{"compound": "monoclinic Zn2CdO3", "space_group": "Cc, no. 9", "method": "HSE", "calculated minimum direct band gap [eV]": 1.72, "calculated fundamental gap including spin–orbit effects [eV]": 1.72}